Calculated properties

## TaRu5Al4 (space group P4/mmm, no. 123)
PBEsol+DMFT results
electronic specific heat coefficient Cel/T: 17.40 mJ/(mol K²)

## CoCuAgAl2 (space group Cmcm, no. 63)
PBEsol+DMFT results
electronic specific heat coefficient Cel/T: 82.50 mJ/(mol K²)

## V3PtB4 (space group Pmmm), +1.5% biaxial strain in the (001) plane
PBEsol+DMFT results
electronic specific heat coefficient Cel/T: 21.200 mJ/(mol K²)

## TiZn2Sb (space group I-4m2, no. 119)
PBEsol+DMFT results
electronic specific heat coefficient Cel/T: 5.544 mJ/(mol K²)